PBEsol+DMFT gives BaCo2Ge2 (I4/mmm) a linear specific heat coefficient γ of 5.230 mJ/(mol K²).

r2SCAN, harmonic, at constant volume gives defect chalcopyrite zinc indium telluride (ZnIn2Te4) a C_v (r2SCAN, harmonic, T = 298 K) of 169.4 J/(mol K).

r2SCAN predicts that Zn2SnSiAs4 (I-4) has a C_V at 50 K of 56.8 J/(mol K), a C_V at 100 K of 117.6 J/(mol K), a C_V at 200 K of 168.8 J/(mol K), a C_V at 298 K of 184.0 J/(mol K), a C_V at 600 K of 195.2 J/(mol K) and a C_V at 1000 K of 198.4 J/(mol K).

r2SCAN gives Au9In4 co-doped with Pt (4 of 36 Au sites) and Zn (3 of 16 In sites) (remark: it fails the test of stability) an excess volume relative to the pure elements of -5.13 %, an energy of formation ΔE_f of -0.199 eV/atom and an energy relative to competing phases of 0.031 eV/atom.

r2SCAN predicts that Ca3N6Sc2Ta (C2/m, monoclinic) has an energy above the ground-state hull of 70 meV/atom, a cohesive energy of 5.80 eV atom⁻¹, a density of states at the Fermi energy of 0.39 per eV per atom, a bare electronic specific heat coefficient γ of 10.9 mJ/(mol K²), a mass density of 5.20 g/cm3 and a ΔH_f (incl. SOC) of -1.551 eV atom⁻¹.

PBEsol+DMFT predicts that Co3Ni (I4/mmm, tetragonal) (external pressure of 2 GPa) has a linear specific heat coefficient γ of 58.52 mJ/(mol K²).

r2SCAN predicts that MnPV (P-62m, hexagonal) has an energy above the ground-state hull of 10 meV/atom, a cohesive energy of 4.51 eV atom⁻¹, a density of states at the Fermi energy of 0.51 per eV per atom, a bare electronic specific heat coefficient γ of 3.57 mJ/(mol K²) and a mass density of 6.29 g/cm3.

r2SCAN predicts that In4Sc5Zn (P4/mmm, tetragonal) has an energy above the ground-state hull of 11 meV/atom, a cohesive energy of 3.64 eV atom⁻¹, a density of states at the Fermi energy of 0.50 per eV per atom, a bare electronic specific heat coefficient γ of 11.8 mJ/(mol K²) and a mass density of 5.77 g/cm3.

r2SCAN+rVV10 gives telluronevskite (Bi3Se2Te) an energy above the ground-state hull of 34 meV/atom, a cohesive energy of 2.88 eV atom⁻¹, a density of states at the Fermi energy of 0.03 per eV per atom, a bare electronic specific heat coefficient γ of 0.36 mJ/(mol K²), a mass density of 8.00 g/cm3 and a ΔH_f (incl. SOC) of -0.225 eV atom⁻¹.

r2SCAN gives Ge2Mn3SiTi3 (P-62m, hexagonal) an energy above the ground-state hull of 0.0 meV/atom, a cohesive energy of 4.64 eV atom⁻¹, a density of states at the Fermi energy of 0.42 per eV per atom, a bare electronic specific heat coefficient γ of 8.91 mJ/(mol K²) and a mass density of 5.99 g/cm3.

r2SCAN predicts that Ca2NiIrSb2 (Ibam) has an energy above the ground-state hull of 95 meV/atom, a cohesive energy of 4.18 eV atom⁻¹, a density of states at the Fermi energy of 0.43 per eV per atom, a bare electronic specific heat coefficient γ of 6.06 mJ/(mol K²), a mass density of 7.12 g/cm3 and a ΔH_f (incl. SOC) of -0.671 eV atom⁻¹.

PBEsol+DMFT predicts that AlIrNiGa (F-43m) has a linear specific heat coefficient γ of 5.188 mJ/(mol K²).

r2SCAN gives CuGa2 with nickel occupying 1 out of 7 copper sites an excess volume relative to the pure elements of -9.25 %, an energy of formation ΔE_f of -0.114 eV/atom and an energy relative to competing phases of 0.0041 eV/atom.

r2SCAN predicts that As2O6Sr (P-31m, trigonal) has an entropy of lattice vibrations at 50 K of 9.0 J/(mol K), an entropy of lattice vibrations at 100 K of 34.2 J/(mol K), an entropy of lattice vibrations at 200 K of 92.7 J/(mol K), an entropy of lattice vibrations at 298 K of 147.6 J/(mol K), an entropy of lattice vibrations at 600 K of 275.4 J/(mol K) and an entropy of lattice vibrations at 1000 K of 382.5 J/(mol K).

r2SCAN gives BaIn6Pt (P4/mmm, tetragonal) an energy above the ground-state hull of 18 meV/atom, a cohesive energy of 3.29 eV atom⁻¹, a density of states at the Fermi energy of 0.31 per eV per atom, a bare electronic specific heat coefficient γ of 5.76 mJ/(mol K²), a mass density of 8.00 g/cm3 and a ΔH_f (incl. SOC) of -0.527 eV atom⁻¹.

r2SCAN predicts that AgC2MgO6 (P-1, triclinic) has an entropy of lattice vibrations at 50 K of 10 J/(mol K), an entropy of lattice vibrations at 100 K of 40 J/(mol K), an entropy of lattice vibrations at 200 K of 107 J/(mol K), an entropy of lattice vibrations at 298 K of 163 J/(mol K), an entropy of lattice vibrations at 600 K of 290 J/(mol K) and an entropy of lattice vibrations at 1000 K of 402 J/(mol K).

r2SCAN+rVV10 gives Fr2INa (P4/mmm, tetragonal) an energy above the ground-state hull of 59 meV/atom, a density of states at the Fermi energy of 0.33 per eV per atom, a bare electronic specific heat coefficient γ of 3.12 mJ/(mol K²), a mass density of 4.15 g/cm3 and a ΔH_f (incl. SOC) of -0.810 eV atom⁻¹.

PBEsol+DMFT gives Au2Nb2V (I4/mmm, tetragonal) a linear specific heat coefficient γ of 11.445 mJ/(mol K²).

r2SCAN gives CuTiO3 (copper titanate) (P-1, triclinic) a C_V at 50 K of 11.0 J/(mol K), a C_V at 100 K of 35.0 J/(mol K), a C_V at 200 K of 74.0 J/(mol K), a C_V at 298 K of 94.5 J/(mol K), a C_V at 600 K of 115.5 J/(mol K) and a C_V at 1000 K of 121.0 J/(mol K).

r2SCAN predicts that AuGaSr3 (C2/m, monoclinic) has an energy above the ground-state hull of 66 meV/atom, a cohesive energy of 2.82 eV atom⁻¹, a density of states at the Fermi energy of 0.70 per eV per atom, a bare electronic specific heat coefficient γ of 8.25 mJ/(mol K²), a mass density of 4.90 g/cm3 and a ΔH_f (incl. SOC) of -0.497 eV atom⁻¹.

r2SCAN gives Y2O2(CO3) (yttrium oxycarbonate) (Cmcm, orthorhombic) a C_V at 50 K of 18.4 J/(mol K), a C_V at 100 K of 58.4 J/(mol K), a C_V at 200 K of 110.4 J/(mol K), a C_V at 298 K of 137.6 J/(mol K), a C_V at 600 K of 173.6 J/(mol K) and a C_V at 1000 K of 188.0 J/(mol K).

a learned potential, harmonic, at constant volume, without any electrons' part, on a structure that the potential relaxed and DFT didn't gives GeInNi3Si (P-6m2, hexagonal) (element: In) a constant-volume heat capacity C_V at 298 K (MLIP, harmonic approximation) of 137.4 J/(mol K).

r2SCAN+rVV10 predicts that BaLiPaSe3 (P21/m, monoclinic) has an energy above the ground-state hull of 37 meV/atom, a cohesive energy of 4.91 eV atom⁻¹, a density of states at the Fermi energy of 0.10 per eV per atom, a bare electronic specific heat coefficient γ of 1.38 mJ/(mol K²), a mass density of 6.18 g/cm3 and a ΔH_f (incl. SOC) of -1.775 eV atom⁻¹.

r2SCAN predicts that Ca3Rh2Zn3 (Pnma) has an energy above the ground-state hull of 4 meV/atom, a cohesive energy of 3.15 eV atom⁻¹, a density of states at the Fermi energy of 0.47 per eV per atom, a bare electronic specific heat coefficient γ of 8.88 mJ/(mol K²) and a mass density of 5.11 g/cm3.

r2SCAN predicts that AuBBa2Pd6 (R-3m, rhombohedral) has an energy above the ground-state hull of 12 meV/atom, a cohesive energy of 4.38 eV atom⁻¹, a density of states at the Fermi energy of 0.20 per eV per atom, a bare electronic specific heat coefficient γ of 4.8 mJ/(mol K²), a mass density of 9.28 g/cm3 and a ΔH_f (incl. SOC) of -0.551 eV atom⁻¹.

r2SCAN gives LiYb2Pt2 (Immm) an energy above the ground-state hull of 0.0 meV/atom, a cohesive energy of 4.41 eV atom⁻¹, a density of states at the Fermi energy of 1.72 per eV per atom, a bare electronic specific heat coefficient γ of 20.30 mJ/(mol K²), a mass density of 12.27 g/cm3 and a ΔH_f (incl. SOC) of -1.013 eV atom⁻¹.

r2SCAN predicts that Ga3PdSr (Cmcm, orthorhombic) has a C_V at 50 K of 47.5 J/(mol K), a C_V at 100 K of 92.0 J/(mol K), a C_V at 200 K of 115.0 J/(mol K), a C_V at 298 K of 120.0 J/(mol K), a C_V at 600 K of 123.5 J/(mol K) and a C_V at 1000 K of 124.5 J/(mol K).

r2SCAN gives Ba8RhIn2 (C2/m) an energy above the ground-state hull of 51 meV/atom, a cohesive energy of 2.70 eV atom⁻¹, a density of states at the Fermi energy of 0.65 per eV per atom, a bare electronic specific heat coefficient γ of 16.9 mJ/(mol K²) and a mass density of 4.22 g/cm3.

r2SCAN gives V5Al2C3 (R-3m) an energy above the ground-state hull of 3 meV/atom, a cohesive energy of 5.94 eV atom⁻¹, a density of states at the Fermi energy of 0.50 per eV per atom, a bare electronic specific heat coefficient γ of 11.8 mJ/(mol K²) and a mass density of 5.08 g/cm3.

r2SCAN gives AlIrTa (P-62m, hexagonal) an energy above the ground-state hull of 53 meV/atom, a cohesive energy of 6.95 eV atom⁻¹, a density of states at the Fermi energy of 0.37 per eV per atom, a bare electronic specific heat coefficient γ of 2.64 mJ/(mol K²), a mass density of 14.27 g/cm3 and a ΔH_f (incl. SOC) of -0.725 eV atom⁻¹.

PBEsol+DMFT predicts that CuPtCo2O4 (P2/c) (at 6 GPa) has a linear specific heat coefficient γ of 3.848 mJ/(mol K²).

r2SCAN+rVV10 gives AlBa5I5 (C2/m, monoclinic) an energy above the ground-state hull of 39 meV/atom, a cohesive energy of 3.48 eV atom⁻¹, a density of states at the Fermi energy of 0.27 per eV per atom, a bare electronic specific heat coefficient γ of 7.0 mJ/(mol K²), a mass density of 4.28 g/cm3 and a ΔH_f (incl. SOC) of -1.456 eV atom⁻¹.